Computed values

| formula | symmetry | case | method | result |
|---|---|---|---|---|
| Gd3SbO7 | Cmcm | - | r²SCAN | phonon cut-off frequency ν_max 770 cm-1; mean phonon frequency 324 cm-1; first-moment Debye temperature 622 K; largest gap in the vibrational density of states (VDOS) 7 cm-1; zero-point energy (ZPE) 60.3 meV/atom; cv at 298 K 0.309 kJ/(kg K) |
| PdLiH | P4/mmm | - | PET-OMat-S (machine-learned potential) | enthalpy of formation -0.42 eV atom⁻¹ |
| Al2ScN3 | P-3m1 | - | r²SCANh | magnetic moment per atom 0.00 μB per atom |
| h-BN | P63/mmc | Al on B's site next to a vacancy of N | HSE06 | E_bind (positive = bound) for Al_B^{0} + V_N^{+1} -> (Al_B–V_N)^{+1} 2.50 eV; E_bind (positive = bound) for Al_B^{0} + V_N^{0} -> (Al_B–V_N)^{0} 3.10 eV |
| TcAg2F7 | C2/c | - | r²SCAN | AFM ordering temperature (TN) 5.2 K; mean-field estimate of the ordering temperature 9.6 K; θCW -9.9 K; spin wave (SW) bandwidth WSW 3.1 meV; maximum magnon velocity v_max 1.6 km s⁻¹; minimum spin-wave velocity 0.64 km s⁻¹ |
| RuLuCa2O6 | P2_1/c | T = 300 K | r²SCAN | cubic anharmonic force as a percentage of the harmonic force at classical thermal displacements 16; percent of heat-carrying phonon scattering due to four-phonon processes 9; percent of lattice heat conduction due to interband phonon tunneling 11 |
| FrGaS2O8 | P-3 | - | r²SCAN | in-plane electron effective mass m*ab 0.54 m_0; c-axis electron effective mass 0.57 m_0 |
| GaInSSe2 | Cc | biaxial ε∥ = -1.5%, (010) plane | r²SCAN+D3(BJ) | lowest zone-centre optic mode frequency (negative when imaginary) 50.25 cm-1; average electronic part of the relative permittivity 6.568; directionally averaged long-wavelength refractive index 2.563 |